DFT results

Calculations on SnIn₂Pd₈ [C2/m] with r2SCAN yield a nearest neighbours (Pd–Sn) of 2.69 Å and a nearest neighbours (Pd–In) of 2.70 Å. Calculations on CrFeCoO₄ [P4₁] with r2SCAN+U yield an electrons per atom (filled shells, O 2p) of 5.1 and a band centre from the valence band top (filled shells, O 2p) of -3.67 eV. Calculations on Tl6SCl4 [P4/mnc] with r2SCAN+rVV10 yield a hole mass (in the ab plane) of 1.2 m_e and a hole mass (along c) of 0.12 m_e. With r2SCAN, we obtain for Al₂Pt₃Y [P6₃/mmc] a reflectance (450 nm) of 43 %, a reflectance (550 nm) of 41 %, a reflectance (633 nm) of 51 % and a reflectance (650 nm) of 53 %. Calculations on Cu₃TlS₃ [Pm-3n] with HSE06 yield a calculated band gap of 0.00 eV. Calculations on a V_{Sc} center in Sc₂BaTe₄ [Pnma] (Wyckoff position 4c at (0.06, 0.25, 0.39)) with r2SCAN+rVV10 with HSE06 band edges (remark: further charges may be stable) yield a unpaired electrons (charge +1) of 0.00, a unpaired electrons (charge -1) of 0.00, a unpaired electrons (charge -2) of 1 and a unpaired electrons (charge -3) of 0.00. Calculations on Li3Pd2H7 [I4/mmm] (spin-orbit: if heavy) with r2SCAN with the coupling to phonons yield a Sommerfeld coefficient γ in r2SCAN, with any correction for spin-orbit coupling of 3.80 mJ/(mol K²). Calculations on NiRh7 [Fm-3m] with r2SCAN yield a plasma frequency of 8.16 eV, a rms Fermi velocity of 5.64 ×10⁵ m/s, a resistivity times mean free path of 4.35 ×10⁻¹⁶ Ω m² and a spin polarisation of current of -7 %. With r2SCAN, we obtain for K₂CaSi₂O₈C [P6₃22] a calculated least direct gap of 4.55 eV. With r2SCAN, we obtain for IrMgP [Pnma] a resistivity times mean free path along worst axis of 30.0 ×10⁻¹⁶ Ω m². With r2SCAN and r2SCAN+rVV10, we obtain for AlCuBr₄ [P-42c] (remark: signs depend on the cell's orientation) an ions' part of the Pockels coefficient (r63) of -1.61 pm/V and an ions' part of the Pockels coefficient (r41) of -1.54 pm/V. Calculations on tetragonal silver gallium selenide (110) deposited on tetragonal silver indium sulfide (110), coincidence cell 3 with r2SCAN+rVV10 with HSE06 band edges (remark: this method missed its lab check) yield a valence offset (film less substrate) of 0.43 eV and a conduction offset (film less substrate) of 0.37 eV. Calculations on Li₂GeSe₃ [Imm2] with PET-OMAD-S (machine-learned potential) yield a bulk modulus of 31 GPa. With r2SCAN+rVV10, we obtain for Bi₂SeS₂ [R-3m] an energy above hull of 42 meV/atom, a cohesive energy of 3.20 eV/atom, a density of 6.86 g/cm³ and a formation energy with spin-orbit coupling of -0.284 eV/atom. Calculations on Ga₂ZnRh₅Y₂ [P4/mbm] with r2SCAN yield a field gradient Vzz (Y) of -5.43 ×10²¹ V/m², a field gradient's asymmetry (Y) of 0.65, a field gradient Vzz (Zn) of 0.41 ×10²¹ V/m², a field gradient's asymmetry (Zn) of 0.00, a quadrupole coupling size (Zn) of 1.20 MHz and a highest NQR line (Zn) of 0.360 MHz. With r2SCAN, we obtain for Sc₄GePTe₂ [P2/m] a reflectance (450 nm) of 36 %, a reflectance (550 nm) of 36 %, a reflectance (633 nm) of 42 % and a reflectance (650 nm) of 42 %.